## Mg2SnGeO6 (C2/m, #12), 1/1 SL
HSE06 results
theoretical band gap E_g: 4.16 eV

## Y3Zn4Si2 (C2/m, #12)
r2SCAN results
volume-normalized absorption cross section of a small nanosphere in water (400–700 nm): 16 μm²/μm³
volume-normalized absorption cross section of a small nanosphere in water (700–1350 nm): 5.7 μm²/μm³

## R-3c IrF3(10-11)/Fm-3m BaTe(100) interface
r2SCAN+rVV10 results
closest atomic contact across the interface: 2.41 Å
interfacial dipole shift: 3.39 eV

## hexagonal GdInO3(11-20) surface, terminated by O over 2 O, 3 In, 2 O, O and Gd6O6, from the bulk band edges
r2SCAN results
surface EA: 3.48 eV

## Fr2NaSbBr6 (Fm-3m, #225)
r2SCAN+rVV10 results
electron density-of-states effective mass: 1.2 m₀
N_c at 300 K: 3.1e+19 cm^-3
energy difference between the first and second conduction bands: 0.96 eV
hole effective mass: 1.9 m₀
m_h* (DOS): 6.8 m₀
N_v at 300 K: 4.4e+20 cm^-3

## Cu2TaGe (P4/mmm, #123)
r2SCAN results
smallest copper–copper separation d_min: 2.65 Å
shortest Ta–Ge distance: 2.65 Å

## BeB12H12 (I4/mcm)
HSE06 results
theoretical direct gap E_g^dir: 6.73 eV

## Ca2InBi5 (Cmmm, #65)
r2SCAN+rVV10 results
product of resistivity and electron mean free path along the least favourable axis: 14.2 ×10⁻¹⁶ Ω m²

## LaY2In3Te6 (C2/m, #12), at 300 kelvin
r2SCAN+rVV10 results
cubic-to-harmonic force ratio in percent at classical thermal displacements: 23
four-phonon percentage of the total scattering rate of heat-carrying phonons: 15
percentage contribution of tunneling to thermal conductivity: 15

## Cs5AuCl4 (I4/mmm, #139)
TASK results
conduction-band effective mass: 0.50 m₀

## F-43m SiC(110) grown on F-43m GaP(110)
r2SCAN+rVV10 with HSE06 band edges results
ΔE_v (SiC relative to GaP): -0.91 eV
ΔE_c (SiC relative to GaP): -0.90 eV

## C7H14ClNS2Sn (P-1)
r2SCAN+rVV10 results
shortest H–C distance: 1.09 Å
shortest N–C distance: 1.32 Å
shortest C–S distance: 1.71 Å
shortest Sn–C distance: 2.12 Å
shortest Sn–Cl distance: 2.49 Å

## CaMg6Al (Amm2, #38)
r2SCAN results
L* value: 92
a*: 1
CIELAB b* (+ yellow, − blue): 0.00
chroma (C*_ab): 1

## C6H8N2 (P21/c, #14)
r2SCAN+rVV10 results
shortest C–H distance: 1.09 Å
shortest C–N distance: 1.33 Å

## MoPt12Al3 (P4/mmm)
r2SCAN results
EFG asymmetry parameter η at the Mo site: 0.00

## Fm-3m Ni(100)/I41md NbP(001) interface
r2SCAN+rVV10 results
work of interfacial separation: 4.97 J/m^2

## (H3O)Na3(UO2)2(SeO3)4·H2O (P-1, #2)
r2SCAN + SOC results
spin splitting ΔE_VB: 0.00 meV
spin-splitting parameter α of the valence band: 0.00 eV Å
conduction band spin-splitting energy: 0.00 meV
conduction band spin splitting parameter α_c: 0.00 eV Å

## Fm-3m ZrN(100)/F-43m BeSe(100) interface
r2SCAN+rVV10 results
closest atomic contact across the interface: 1.64 Å
interfacial dipole shift: -1.89 eV

## Cd2As3I (C2/c, #15), at 600 kelvin
r2SCAN+rVV10 results
frequency at which the normalised accumulated lattice thermal conductivity for 100 nm crystallites reaches 50%: 28 1/cm
frequency at which the normalised accumulated lattice thermal conductivity for 100 nm crystallites reaches 90%: 123 1/cm

## CrPd5 (P-62m, #189)
PBEsol results
resistivity at 300 K with current parallel to a: 47 micro-ohm cm
resistivity parallel to c at 300 K: 150 micro-ohm cm

## SrAuZn2Sn (Imm2, #44)
r2SCAN results
interband contribution to ε_2 at 0.5 eV: 34
interband contribution to ε_2 at 0.75 eV: 28
interband contribution to ε_2 at 1 eV: 19
interband contribution to ε_2 at 1.25 eV: 22
interband contribution to ε_2 at 1.5 eV: 23
interband contribution to ε_2 at 2 eV: 22

## BiSbTe (Pnma, #62)
r2SCAN+rVV10 results
size of the Sb NMR quadrupolar coupling C_Q: 164 MHz
max. NQR freq. (Sb): 49.1 MHz
principal EFG component V_zz at the Te site: -33.0 ×10²¹ V/m²
EFG asymmetry parameter η at the Te site: 0.08

## Zr4FePd (P4/mcc)
r2SCAN results
principal EFG component V_zz at the Pd site: -7.48 ×10²¹ V/m²
EFG asymmetry parameter η at the Pd site: 0.43
size of the Pd NMR quadrupolar coupling C_Q: 119 MHz
max. NQR freq. (Pd): 34.6 MHz

## B4C (Cm, #8)
PBE results
lattice parameter a: 8.775 Å
b lattice parameter: 5.604 Å
lattice constant c: 5.055 Å
angle β between lattice vectors a and c: 118.82 degrees